Simulation summary

Q: What does r²SCAN give for the (001) surface plane of orthorhombic LaTiAsO2 in No. 63 (terminated by half a layer of O over LaAs)?
A: The E_vac − EF is 4.00 eV.

Task: estimate the r²SCAN result for monoclinic Rb2HAsO4·6H2O in No. 9.
Answer: E_form -1.25 eV per atom